HSE06 run on ZnSe, Hf diffusing interstitially, +2 charge state finished: ΔEm for 3D migration = 0.67 eV
PBEsol run on WVTi (#107) finished: DOS near EF (about ±0.2 eV) = 1.450 states/eV per atom, mean magnitude of the group velocity on the Fermi surface = 3.126 10⁵ m/s, G_Hill = 42.03 GPa, VRH Young's modulus = 117.4 GPa, single-crystal elastic constant C11 = 309.4 GPa, single-crystal elastic constant C12 = 123.7 GPa
a learned potential run on amorphous Ge₁₆Ga₈Se₄₉.₄S₂₆.₆ finished: mass per unit volume = 3.572 g/cm³, number density = 33.225 atoms/nm³, average CN = 2.511
r²SCAN+U and HSE06 run on AlFe₂YSr₂O₇ (#46) finished: wavenumber ν̃ of the most intense IR line = 819 1/cm, intensity of the strongest IR band = 1016 km/mol, total IR intensity = 8968 km/mol, maximum polar-mode LO frequency ωLO = 875 1/cm
PBEsol run on ScLu₃C₂F₄ (#8) finished: lowest optical phonon frequency at Γ (imaginary shown as negative) = 99.62 1/cm
r2SCAN run on Rh₈Sc (#139) finished: orbital-resolved DOS at EF for Sc 3d (eV⁻¹ per Sc atom) = 0.30, orbital-resolved DOS at EF for Rh 4d (eV⁻¹ per Rh atom) = 1.30
r2SCAN run on Ca2MgAg3Ga4 (P-4m2) finished: magnitude of CQ(Mg) = 2.85 MHz, highest zero-field quadrupole resonance frequency of the Mg nuclei = 0.855 MHz
r²SCAN+rVV10 run on PuHgRbTe₃ (#11) finished: saturation magnetization = 0.26 T
r2SCAN run on La3Au7Ga4 (C2/m) finished: average Bader volume per La atom = 21.4 Å3, average Bader volume per Au atom = 23.7 Å3, average Bader volume per Ga atom = 15.9 Å3
r2SCAN run on Rh₅VHf₆ (#59) finished: formation energy = -0.75 eV per atom
HSE06 run on Al₀.₆₂₂In₀.₃₇₈As (#216), random solid solution finished: X-point conduction-band edge relative to the top of the valence band = 2.06 eV
r²SCAN with HSE06 band edges run on Na4CdU3N8 (R-3m), C on N's site, site 6c at 0 0 0.23 (remark: further charges may be stable) finished: number of singly occupied orbitals in the +3 charge state = 2, number of singly occupied orbitals in the -1 charge state = 0.00
r²SCAN+rVV10 run on Ca3SnTe4 (P4/mmm), at 300 K finished: force from third-order IFCs as % of that from second-order IFCs at classical thermal displacements = 23, percent 4-phonon contribution to τ⁻¹ of heat-carrying phonons = 23, tunnelling contribution as a percentage of thermal conductivity = 4
r²SCAN+rVV10 with HSE06 band edges run on Zn₄Te₃Se (#215), Te self-interstitial (Teᵢ), at the allowed chemical potentials that minimize its formation energy finished: defect formation energy at the valence band maximum (q = +3) = 3.03 eV, defect formation energy at the valence band maximum (q = +2) = 2.19 eV, defect formation energy at the valence band maximum (q = +1) = 2.12 eV, defect formation energy at the valence band maximum (q = -1) = 4.95 eV
r2SCAN run on InCuRhMg (#216) finished: plasma frequency = 7.10 eV, root mean square (RMS) electron velocity on the Fermi surface = 8.55 ×10⁵ m/s, ρ0λ product = 8.60 ×10⁻¹⁶ Ω m²
r²SCAN+rVV10 run on amorphous 40.8B₂O₃–40ZrO₂–19.2Y₂O₃ (mol%) (remark: a learned potential made the glass) finished: density (d) = 4.103 g/cm³, Young's modulus E = 92.529 GPa, mean number of nearest neighbours around a cation = 4.982, avg. bond length = 1.968 Å, formation energy per atom (E_form) = -3.196 eV per atom
r2SCAN run on Cr₄ZnAgS₈ (#216) finished: average on-site harmonic force constant for silver = 91 N/m, average on-site harmonic force constant for zinc = 92 N/m, average on-site harmonic force constant for chromium = 162 N/m, average on-site harmonic force constant for sulfur = 144 N/m
SevenNet-0 (machine-learned potential) run on ZnZr₂C (#194) finished: lowest optical phonon frequency at Γ (imaginary shown as negative) = 46.21 1/cm
r2SCAN run on Ca3Pt4Zn4 (Immm) finished: average Bader volume per Ca atom = 13.0 Å3, average Bader volume per Pt atom = 27.7 Å3, average Bader volume per Zn atom = 14.7 Å3
HSE06 run on Sr₂BN₂F (#62), (001) face, outermost layer Sr, subsurface N, from the bulk band edges finished: E_vac − E_VBM = 4.91 eV
r2SCAN run on AlRuW (#63) (remark: metallic, and in good metals electrons carry most of the heat) finished: B/G ratio = 1.83, longitudinal elastic wave velocity (vl) = 5.94 km s⁻¹, shear wave velocity = 3.34 km s⁻¹, mean sound velocity vm = 3.72 km s⁻¹, characteristic Debye temperature Θ = 456 K, glass limit of κ_lat = 1.2 W/(m K)
PET-MAD, by classical dynamics at 300 K run on Al₂Ag₃Rb (#63), temperature: 1200 finished: linear CTE at 300 K (MD, universal potential) = 24.2 ppm/K
r²SCAN+rVV10 run on Cs2Ge2O3 (I213) finished: calculated electronic band gap = 1.85 eV
r²SCAN+rVV10 with HSE06 band edges run on PtBaCl₆ (#15), Na dopant on a Ba site (Na_Ba) (remark: further charges may be stable) finished: trap level Et − Ev (−/0) = 1.06 eV, trap depth Ec − Et (−/0) = 2.04 eV
r²SCAN+rVV10 run on InBiNa₂Te₄ (#166) finished: formation energy = -0.67 eV per atom
r2SCAN run on K₂SeS (#186) finished: a = 5.161 Å, unit-cell parameter c = 11.12 Å, theoretical density = 2.450 g/cm³, mean NN distance = 2.778 Å, minimum first-shell coordination distance d_min of S = 2.291 Å, longest S–neighbour distance in the first coordination sphere = 2.291 Å
r2SCAN run on Ga₂InNi₂, film, in (101̄0) orientation,, ~11 Å thick, indexed on the ordered crystal's axes finished: vacuum work function = 4.76 eV
SevenNet-l3i5 (machine-learned potential) run on scheelite-type HfGeO₄ finished: formation energy = -2.60 eV per atom
r2SCAN run on ScMgSn2 (P4/mmm) finished: orbital-resolved DOS at EF for Sc 3d (eV⁻¹ per Sc atom) = 0.93, orbital-resolved DOS at EF for Sn 5s (eV⁻¹ per Sn atom) = 0.077, orbital-resolved DOS at EF for Sn 5p (eV⁻¹ per Sn atom) = 0.37
HSE06 run on MgSr₃Sb₂O₉ (#164) finished: calculated electronic band gap = 2.99 eV
PBEsol run on Al₂RhIr (#225) finished: λe-ph = 0.174, electron MFP at 300 K = 56.71 nm
r2SCAN run on Ta₂La₂SrN₆ (#139) finished: cell volume per atom = 15.4 Å³/atom